compound; symmetry; system; theory; remark; result
Li4Cu2Te2Se; P-3m1; -; r2SCAN+D4; -; net magnetization 0.0 μB per atom
HfTeSe; C2/m; at 600 K; r2SCAN+rVV10; -; "lattice thermal conductivity κL in the a direction 1.1 W/m·K; b-direction phonon thermal conductivity kph 4.0 W/m·K; κ_lat (c axis) 3.4 W/m·K"
HfZrN; Pmn2_1; (011) facet; r2SCAN; -; surface energy σ 2.2 J/m²
K2TlGaI4; P2/m; -; r2SCAN+rVV10; -; average electron effective mass 0.47 m_0
TiNbV4; F-43m; -; PET-OMat-S (machine-learned potential); -; frequency of the lowest Γ-point optical mode (negative values denote imaginary frequencies) 162.9 cm⁻¹
CuInSeS; Cc; Co on Cu's site, in the growth that favours it most; r2SCAN with HSE06 band edges; further charges may be stable; defect formation energy E^f for a mid-gap Fermi level 0.07 eV
Co3Pd5; P4/mmm; -; MEAM (force field); -; frequency of the lowest Γ-point optical mode (negative values denote imaginary frequencies) 64.67 cm⁻¹
Na6AuF12; P-1; -; HSE06; -; maximum magnitude of the atomic-sphere moment μ(F) 0.48 μ_B
NaCo2(SeO4)2(OH)·H2O; Cm; -; r2SCAN+U; -; "maximum sphere-projected spin moment 2.59 μ_B; stabilization energy of the best altermagnetic state over the best competing magnetic state -1.1 meV per magnetic atom"
P-Cu2WS4; -; -; r2SCAN and r2SCAN+rVV10; signs depend on the cell's orientation; "ionic contribution to the clamped EO tensor element r41 0.02 pm/V; ionic contribution to the clamped EO tensor element r63 0.21 pm/V"
Cu2GaAlSe4; I-4; -; r2SCAN; -; formation energy per atom -0.7 eV per atom
Ba3Pb2(BO3)3Cl; C2221; -; r2SCAN shifted to the HSE06 gap; -; "index of refraction along a at a wavelength of 589 nm 1.94; RI at 589 nm (along b) 1.94; refractive index along the c axis at 589 nm 1.93"
ScNb2Rh9; P4/mmm; -; r2SCAN; -; "Sc 3d partial density of states at the Fermi level per eV per Sc atom 0.33; Nb 4d partial density of states at the Fermi level per eV per Nb atom 0.43; Rh 4d partial density of states at the Fermi level per eV per Rh atom 0.56"
Ir2FeGa; Fm-3m; -; r2SCAN; -; net magnetization 1.1 μB per atom
Pd2Pt5Al; I4/mmm; -; r2SCAN; -; "shear modulus 72.7 GPa; Young's modulus of elasticity 198 GPa; negative ratio of transverse to axial strain 0.36; D_calc 16.9 g/cm3; bulk modulus −V(∂P/∂V) 234 GPa; Ranganathan–Ostoja-Starzewski anisotropy index 0.46"
Sr2CuRhO5; Cmc2_1; -; r2SCAN; -; "root-mean-square displacement of Sr along one axis at 0 K 0.039 Å; root-mean-square displacement of Cu along one axis at 0 K 0.048 Å; root-mean-square displacement of Rh along one axis at 0 K 0.032 Å; root-mean-square displacement of O along one axis at 0 K 0.057 Å"
Ta2VN3; P-6; -; r2SCAN; -; "D_calc 11.75 g/cm3; average nearest-neighbor distance ⟨dNN⟩ 2.053 Å; unit-cell parameter a 5.114 Å; cell length c 2.839 Å; mean V-site bond distance (CN = 6) 2.097 Å"
Ag2MnAlSe4; I-4; -; r2SCAN+rVV10; -; "plasma energy 1.81 eV; rms Fermi velocity ⟨v_F²⟩^(1/2) 2.65 ×10⁵ m/s; ρλ 46.1 ×10⁻¹⁶ Ω m²; minimum plasma frequency 1.78 eV; ħω_p (max) 1.82 eV; resistivity scaling figure of merit ρλ for the best axis 43.8 ×10⁻¹⁶ Ω m²"
LaPdSi2; Cmcm; +2.25% biaxial strain in the (001) plane; HISS+SOC; -; average volume per atom 20 Å³/atom
DyCo2Si2; I4/mmm; -; r2SCAN; -; "elastic modulus c11 289 GPa; elastic modulus c12 104 GPa; elastic modulus c13 102 GPa; elastic modulus c33 254 GPa; elastic modulus c44 125 GPa; elastic modulus c66 134 GPa"
WCrAl; Pnma; -; r2SCAN + spin-orbit coupling; -; "magnetocrystalline anisotropy K 1.53 MJ/m³; magnetic anisotropy energy (MAE) 0.41 meV per magnetic atom"
Ag3NpI2Br6; C2/m; -; r2SCAN+U; -; average volume per atom 32 Å³/atom
Cs2AgCuBr6; I4/mmm; -; WC; doubtful: the gap is so narrow that the bands may be crossed or inverted; computed E_gap 0.1 eV
Ca2TaN3; Cmc21; -; r2SCAN; -; bulk modulus B0 95 GPa